DFT results

When a complex of scandium substituting for hafnium and strontium substituting for hafnium in monoclinic hafnium(IV) oxide is calculated with HSE06 hybrid DFT, the net spin magnetic moment m$_s$ at defect charge -3 is 0 μB.

We ran HSE06 hybrid DFT on a complex of gallium substituting for tin and indium substituting for tin in rutile tin(IV) oxide (remark: the host may rearrange around Ga_Sn–In_Sn(0)) and found that its net spin magnetic moment m$_s$ at defect charge 0 is 0 μB.

We ran HSE06 hybrid DFT on a complex of carbon substituting for nitrogen and magnesium substituting for silicon in beta-trisilicon tetranitride (space group P6$_3$/m) (remark: C_N–Mg_Si can rearrange into a lower defect) and found that its net spin magnetic moment m$_s$ at defect charge +2 is 1 μB, its net spin magnetic moment m$_s$ at defect charge +1 is 0 μB, its net spin magnetic moment m$_s$ at defect charge 0 is 1 μB, its net spin magnetic moment m$_s$ at defect charge -1 is 0 μB, its net spin magnetic moment m$_s$ at defect charge -2 is 1 μB and its net spin magnetic moment m$_s$ at defect charge -3 is 0 μB.

When a complex of boron at a substitutional site and interstitial hydrogen in diamond cubic elemental silicon (space group Fd$\bar{3}$m) is calculated with HSE06 hybrid DFT, the net spin magnetic moment m$_s$ at defect charge 0 is 0 μB.

When In on Ga's site next to interstitial Be in wurtzite GaN (space group P63mc) is calculated with HSE06 hybrid DFT, the net spin magnetic moment m$_s$ at defect charge +2 is 0 μB.

We ran HSE06 hybrid DFT on antimony at a substitutional site in diamond-cubic germanium (space group Fd$\bar{3}$m) and found that its net spin magnetic moment m$_s$ at defect charge +1 is 0 μB.

When a complex of hafnium substituting for aluminum and the oxygen vacancy in rhombohedral perovskite lanthanum aluminium oxide is calculated with HSE06 hybrid DFT, the net spin magnetic moment m$_s$ at defect charge +3 is 0 μB, the net spin magnetic moment m$_s$ at defect charge +2 is 1 μB and the net spin magnetic moment m$_s$ at defect charge +1 is 0 μB.

We ran HSE06 hybrid DFT on Zr on La's site next to a vacancy of La in hexagonal La2O3 (space group P-3m1) (remark: the host may rearrange around Zr_La–v_La(+1)) and found that its net spin magnetic moment m$_s$ at defect charge +1 is 1 μB.